K3Ag3Sb2 in R-3m
functional: r2SCAN+rVV10 shifted to the HSE06 gap
theoretical onset above band gap: 0.01 eV
onset of direct absorption at 10 per μm: 2.12 eV
direct absorption at 589 nm: 9.5 per μm
efficiency of an ideal solar cell 0.5 μm thick by direct absorption: 29.0 %

GaHPo in Cm, monoclinic
functional: r2SCAN+rVV10 shifted to the HSE06 gap
theoretical onset above band gap: 0.10 eV
onset of direct absorption at 10 per μm: 2.63 eV
direct absorption at 589 nm: 6.9 per μm
efficiency of an ideal solar cell 0.5 μm thick by direct absorption: 26.9 %

BaMn6O12 in C2/m, monoclinic
functional: r2SCAN+U shifted to the HSE06 gap
theoretical onset above band gap: 0.06 eV
onset of direct absorption at 10 per μm: 2.37 eV
direct absorption at 589 nm: 2.9 per μm
efficiency of an ideal solar cell 0.5 μm thick by direct absorption: 20.5 %

CeO8PaV2 in C2, monoclinic
functional: r2SCAN+U shifted to the HSE06 gap
theoretical onset above band gap: 0.05 eV
onset of direct absorption at 10 per μm: 1.58 eV
direct absorption at 589 nm: 14 per μm
efficiency of an ideal solar cell 0.5 μm thick by direct absorption: 30.4 %

Li3PaS8Y3 in R-3m, rhombohedral
functional: r2SCAN shifted to the HSE06 gap
theoretical onset above band gap: 0.09 eV
onset of direct absorption at 10 per μm: 4.44 eV
direct absorption at 589 nm: 1.8 per μm
efficiency of an ideal solar cell 0.5 μm thick by direct absorption: 25.5 %

Ca3AlN3 in Cmcm
functional: r2SCAN shifted to the HSE06 gap
theoretical onset above band gap: 0.29 eV
onset of direct absorption at 10 per μm: 2.48 eV
direct absorption at 589 nm: 5.4 per μm
efficiency of an ideal solar cell 0.5 μm thick by direct absorption: 22.5 %

Tl2CrZr2S6 in C2/m
functional: r2SCAN shifted to the HSE06 gap
theoretical onset above band gap: 0.02 eV
onset of direct absorption at 10 per μm: 1.12 eV
direct absorption at 589 nm: 5.8 per μm
efficiency of an ideal solar cell 0.5 μm thick by direct absorption: 29.7 %

Ga4I5Li in I4, tetragonal
functional: r2SCAN+rVV10 shifted to the HSE06 gap
theoretical onset above band gap: 0.03 eV
onset of direct absorption at 10 per μm: 2.78 eV
direct absorption at 589 nm: 0.00 per μm
efficiency of an ideal solar cell 0.5 μm thick by direct absorption: 16.6 %

FrLiPo in P4/nmm, tetragonal
functional: r2SCAN+rVV10 shifted to the HSE06 gap
theoretical onset above band gap: 0.15 eV
onset of direct absorption at 10 per μm: 2.95 eV
direct absorption at 589 nm: 1.6 per μm
efficiency of an ideal solar cell 0.5 μm thick by direct absorption: 19.8 %

MgRuNbO6 in P42nm
functional: r2SCAN shifted to the HSE06 gap
theoretical onset above band gap: 0.10 eV
onset of direct absorption at 10 per μm: 2.64 eV
direct absorption at 589 nm: 0.00 per μm
efficiency of an ideal solar cell 0.5 μm thick by direct absorption: 12.4 %

Bi2ScSr2 in Ibam, orthorhombic
functional: r2SCAN+rVV10 shifted to the HSE06 gap
theoretical onset above band gap: 0.32 eV
onset of direct absorption at 10 per μm: 1.35 eV
direct absorption at 589 nm: 14 per μm
efficiency of an ideal solar cell 0.5 μm thick by direct absorption: 12.1 %

Bi4Mn3ScO12 in C2
functional: r2SCAN+U shifted to the HSE06 gap
theoretical onset above band gap: 0.15 eV
onset of direct absorption at 10 per μm: 2.42 eV
direct absorption at 589 nm: 0.00 per μm
efficiency of an ideal solar cell 0.5 μm thick by direct absorption: 13.7 %

Ag2Bi2NpS6 in C2/m
functional: r2SCAN+rVV10 shifted to the HSE06 gap
theoretical onset above band gap: 0.31 eV
onset of direct absorption at 10 per μm: 2.40 eV
direct absorption at 589 nm: 3.4 per μm
efficiency of an ideal solar cell 0.5 μm thick by direct absorption: 21.7 %

I2SYb2 in R-3m, rhombohedral
functional: r2SCAN+rVV10 shifted to the HSE06 gap
theoretical onset above band gap: 0.16 eV
onset of direct absorption at 10 per μm: 1.92 eV
direct absorption at 589 nm: 53 per μm
efficiency of an ideal solar cell 0.5 μm thick by direct absorption: 22.0 %

F6KRe in R-3m, rhombohedral
functional: r2SCAN shifted to the HSE06 gap
theoretical onset above band gap: 0.17 eV
onset of direct absorption at 10 per μm: 6.23 eV
direct absorption at 589 nm: 3.5 per μm
efficiency of an ideal solar cell 0.5 μm thick by direct absorption: 7.1 %

CaNa2S4U in I-4m2, tetragonal
functional: r2SCAN shifted to the HSE06 gap
theoretical onset above band gap: 0.26 eV
onset of direct absorption at 10 per μm: 2.80 eV
direct absorption at 589 nm: 0.00 per μm
efficiency of an ideal solar cell 0.5 μm thick by direct absorption: 7.1 %